DFT results

Formula	Symmetry	Functional	Result
K₃Pb₂PaO₆	No. 164	r2SCAN	zz component of the Pb electric-field-gradient tensor in its principal axis system -42.1 ×10²¹ V/m²; electric field gradient asymmetry η at the lead nucleus 0.00; zz component of the Pa electric-field-gradient tensor in its principal axis system -9.67 ×10²¹ V/m²; electric field gradient asymmetry η at the protactinium nucleus 0.00; zz component of the O electric-field-gradient tensor in its principal axis system 5.01 ×10²¹ V/m²; electric field gradient asymmetry η at the oxygen nucleus 0.18
V4ZnC2Sb	P-6m2	r2SCAN	zz component of the Zn electric-field-gradient tensor in its principal axis system -7.63 ×10²¹ V/m²; electric field gradient asymmetry η at the zinc nucleus 0.04; modulus of the zinc nuclear quadrupole coupling e²Qq/h 22.5 MHz; highest-frequency Zn NQR line 6.75 MHz; zz component of the C electric-field-gradient tensor in its principal axis system 0.26 ×10²¹ V/m²; electric field gradient asymmetry η at the carbon nucleus 0.18
W8Ru	I4/mmm	r2SCAN	zz component of the Ru electric-field-gradient tensor in its principal axis system 6.69 ×10²¹ V/m²; electric field gradient asymmetry η at the ruthenium nucleus 0.00; modulus of the ruthenium nuclear quadrupole coupling e²Qq/h 74.4 MHz; highest-frequency Ru NQR line 22.3 MHz
YCdZn	No. 189	r2SCAN	zz component of the Y electric-field-gradient tensor in its principal axis system -3.59 ×10²¹ V/m²; electric field gradient asymmetry η at the yttrium nucleus 0.85; zz component of the Cd electric-field-gradient tensor in its principal axis system -5.19 ×10²¹ V/m²; electric field gradient asymmetry η at the cadmium nucleus 0.09
C₆H₉ClN₄O₅	No. 2	r²SCAN+rVV10	zz component of the Cl electric-field-gradient tensor in its principal axis system -0.76 ×10²¹ V/m²; electric field gradient asymmetry η at the chlorine nucleus 0.90; modulus of the chlorine nuclear quadrupole coupling e²Qq/h 1.50 MHz; highest-frequency Cl NQR line 0.845 MHz
K₂FeSe₂	No. 72	r²SCAN+rVV10	zz component of the K electric-field-gradient tensor in its principal axis system -0.92 ×10²¹ V/m²; electric field gradient asymmetry η at the potassium nucleus 0.18; modulus of the potassium nuclear quadrupole coupling e²Qq/h 1.33 MHz; highest-frequency K NQR line 0.671 MHz; zz component of the Fe electric-field-gradient tensor in its principal axis system -1.60 ×10²¹ V/m²; electric field gradient asymmetry η at the iron nucleus 0.12
ThPt₄Ge₁₂	No. 204	r2SCAN	zz component of the Th electric-field-gradient tensor in its principal axis system 0.00 ×10²¹ V/m²; zz component of the Ge electric-field-gradient tensor in its principal axis system 6.20 ×10²¹ V/m²; electric field gradient asymmetry η at the germanium nucleus 0.27; modulus of the germanium nuclear quadrupole coupling e²Qq/h 29.4 MHz; highest-frequency Ge NQR line 4.86 MHz
Mg₄Pt₁₅Sn	No. 123	r2SCAN	zz component of the Sn electric-field-gradient tensor in its principal axis system 2.60 ×10²¹ V/m²; electric field gradient asymmetry η at the tin nucleus 0.00